Calculated properties

InSn$_2$I$_5$ (space group I4/mcm, #140) | HSEsol | calculated band gap 1.74 eV
MgIn$_2$GeN$_4$ (space group Pm, #6) | DFT-PBEsol | G$_{VRH}$ 60.88 GPa | Young's modulus E in the Hill approximation 159.1 GPa | Poisson's ratio ν$_H$ in the Hill approximation 0.307 | aggregate compressional wave velocity V$_P$ 6.134 km/s | transverse elastic wave velocity in the polycrystal 3.238 km/s
YTiSi (space group P4/nmm) | r²SCAN+rVV10 | largest local moment 0.69 μB | μ$_{0M}$ 0.09 T | magnitude of the spin polarisation of the Fermi-level density of states 31 % | energy gain of the FM state over the most stable alternative spin configuration 39 meV per magnetic atom
Ti$_4$Zn$_2$In$_3$ (space group C2/m, #12) | DFT (r2SCAN) | zz component of the Zn electric-field-gradient tensor in its principal axis system -6.33 ×10²¹ V/m² | asymmetry parameter η of the Zn EFG tensor 0.60 | unsigned quadrupole coupling constant (QCC) of Zn 18.7 MHz | highest-frequency Zn NQR line 5.28 MHz
Sn7GeAs8Se8 (space group P2) | r²SCAN+D3(BJ) | lowest zone-center optical phonon frequency (negative if imaginary) 20.43 cm^-1
TiSn$_9$O$_{20}$ (space group C2/m, #12), conduction-band electrons | HSE06 + SOC | peak thermoelectric power factor per relaxation time at 300 K 2.2 ×10¹⁰ W/(m K² s) | peak thermoelectric power factor per relaxation time at 600 K 6.7 ×10¹⁰ W/(m K² s) | peak thermoelectric power factor per relaxation time at 900 K 12 ×10¹⁰ W/(m K² s)
SrCa5O6 (space group C2/m), Li on Sr's site | r²SCAN with HSE06 band edges | ZPL position for electron capture by a center of charge 0 4.28 eV | relaxation energy E$_{rel}$ (electron capture, initial charge 0) 0.97 eV | mean phonon energy ħω for electron capture at q = 0 50 meV | S (Huang–Rhys, lower bound) for e⁻ capture at q = 0 19.3 | classical nonradiative multiphonon (NMP) barrier for electron capture in charge state 0 2.82 eV | PL peak position for radiative electron capture by the 0 charge state 3.31 eV
KHgF2 (space group Pm) | r²SCAN shifted to the HSE06 gap | refractive index in the long-wavelength limit 1.65 | high-frequency dielectric constant 2.71 | optical constant n at 589 nm 1.69 | optical anisotropy Δn in the long-wavelength limit 0.228 | 589 nm birefringence 0.270 | Abbe number (ν$_d$) 22
La$_4$AsTe$_2$Se (space group P2/m, #10) | r²SCAN+rVV10 | absorption cross section per particle volume (C$_{abs}$/V) for a small sphere immersed in water, 400 to 700 nm 11 μm²/μm³ | absorption cross section per particle volume (C$_{abs}$/V) for a small sphere immersed in water, 700 to 1350 nm 23 μm²/μm³
Ta3VRu2 (space group Cmmm) | DFT (r2SCAN) | mean atoms-in-molecules (AIM) basin volume for Ta 14.9 Å³ | mean atoms-in-molecules (AIM) basin volume for V 11.6 Å³ | mean atoms-in-molecules (AIM) basin volume for Ru 18.6 Å³
Ba$_2$Cu$_3$O$_4$F$_2$ (space group I4/mmm, #139) | DFT (r2SCAN) | distance between the nearest copper and oxygen atoms 1.91 Å | distance between the nearest copper and fluorine atoms 2.71 Å | distance between the nearest barium and oxygen atoms 2.77 Å
Sc2ZrRh3Si3 (space group Amm2) | DFT (r2SCAN) | ε$_2$^inter(0.5 eV) 26 | ε$_2$^inter(0.75 eV) 23 | ε$_2$^inter(1 eV) 25 | ε$_2$^inter(1.25 eV) 26 | ε$_2$^inter(1.5 eV) 22 | ε$_2$^inter(2 eV) 16
LiCaBi (space group Pnma, #62) | r²SCAN shifted to the HSE06 gap + SOC | refractive index in the long-wavelength limit 3.30 | high-frequency dielectric constant 10.9 | optical constant n at 589 nm 4.01 | optical anisotropy Δn in the long-wavelength limit 0.024 | 589 nm birefringence 0.178 | optical absorption edge at 1 μm⁻¹ (direct transitions only) 1.18 eV
BaLaPd$_2$Zn$_2$ (space group P$\bar{3}$m1, #164) | DFT (r2SCAN) | ε$_2$^inter(3 eV) 8.0 | ε$_2$^inter(5 eV) 3.6
vacancy-ordered double perovskite rubidium hexaiodoplatinate(IV) | r²SCAN + SOC (remark: The undoped crystal's own electrons and holes change the coefficient by 10 μV/K or more up to 10¹⁹ per cm³ at 600 K and up to 10²⁰ at 900 K, and the second set's often at heavier doping and lower temperature too. Those values, of which some even have their sign reversed, hang on the gap, and on giving electrons and holes the same relaxation time. r2SCAN usually makes a gap too narrow. HSE06 gives these bands a gap of 0.91 eV) | S$_{undoped}$(300 K) with DOS scattering -612 μV K⁻¹ | S$_{undoped}$(600 K) with DOS scattering -357 μV K⁻¹ | S$_{undoped}$(900 K) with DOS scattering -262 μV K⁻¹
L12 Sc$_3$In | DFT (r2SCAN) | ε$_2$^inter(0.5 eV) 54 | ε$_2$^inter(0.75 eV) 36 | ε$_2$^inter(1 eV) 31 | ε$_2$^inter(1.25 eV) 30 | ε$_2$^inter(1.5 eV) 25 | ε$_2$^inter(2 eV) 14